Simulation summary

Crystal; Symmetry; Functional; Result
InHgH2O2; C2; DFT-PBEsol; volume of the unit cell (12 atoms) 156.4 Å³
cubic Rb2CsRhF6; Fm-3m; DFT-PBEsol; "volume of the unit cell 816.2 Å³; number of formula units Z 4; volume per atom 20.40 Å³"
rhombohedral Al2NP; R3m; TPSS; "unit-cell volume (hexagonal axes) 181.6 Å³; number of formula units Z 3; volume per atom 15.14 Å³"
rhombohedral yttrium scandate (YScO3); R-3c; DFT-PBEsol; volume of the conventional unit cell (hexagonal axes, Z = 6) 367.6 Å³
Pb2SnCd2Se5; R3m; DFT (LDA); "unit cell volume (hexagonal axes) 740.9 Å³; number of formula units Z 3; volume per atom 24.70 Å³"
tetragonal CuInGeS4; I-4; SevenNet-l3i5 (machine-learned potential); "cell volume (Z = 2) 322.6 Å³; volume per atom 23.04 Å³"
rhombohedral BiCuS2; R-3m; r²SCAN+rVV10; conventional cell volume (hexagonal axes, 12 atoms) 234.7 Å³
orthorhombic BaZn2S3; Pca21; DFT-r2SCAN; "unit-cell volume 589.0 Å³; number of atoms in the cell 24; volume per atom 24.54 Å³"